Computed values

crystal & space group & functional & remark & result \\
\hline
CaScHf₃N₅ & C2/m & DFT (PBEsol) & - & total magnetic moment per formula unit 0.00 μB \\
Fe₂Co₃Si & P3̄m1 & r2SCAN meta-GGA & - & total spin moment per formula unit 10.89 μB \\
Ti₂BeAlB & Immm & r2SCAN meta-GGA & - & total magnetic moment 0.00 μB/formula unit \\
BaSrFe₄ & C222₁ & DFT (PBE) & - & total magnetic moment 0.00 μB per formula unit \\
Be₇ZnSn₈As₁₆ & I4̄ & r2SCANh & - & total spin moment 0.00 μB per formula unit \\
BaPd₂In₅ & Immm & r2SCAN meta-GGA & - & total magnetic moment 0.00 μB/formula unit \\
Fe₂VCSn & P4/mmm & LAK & not the ground state & net moment 4.91 μB/formula unit \\
Ca₂SnS₄ & Fddd & r2SCAN+rVV10 & - & magnetic moment 0.00 μB/formula unit \\
SbO₂F & Cc & r2SCANh & - & total spin moment 0.00 μB per formula unit \\
MgWO₄ & F4̄3m & r2SCAN meta-GGA & - & magnetic moment 0.00 μB per formula unit \\
CoAgCu₂ & P6/mmm & r2SCAN meta-GGA & another spin order may be lower & magnetic moment 1.99 μB per formula unit \\
BaTaNbO₆ & Pc & r2SCANh & - & total spin moment 0.00 μB per formula unit \\
UMoC₂ & Pnma & r2SCAN meta-GGA & - & total magnetization per formula unit 0.00 μB \\
Mn₂VSi & Fm3̄m & r2SCAN meta-GGA & - & total magnetic moment 1.0 μB/formula unit \\
AgRhO₃ & R3̄ & r2SCAN meta-GGA & - & total spin moment per formula unit 0.00 μB \\
Fe₃Co₃NiPt & C2/m & DFT (PBEsol) & another spin order may be lower & total spin moment 13.69 μB per formula unit \\